Calculated properties

## SrY$_{3}$Si$_{4}$ (P2$_{1}$/m)
r2SCAN results
mean E$_{vac}$ for a set of vacancies: 1.70 eV

## Sc$_{2}$AgIn (Fm$\bar{3}$m)
r2SCAN results
mean E$_{vac}$ for a set of vacancies: 1.38 eV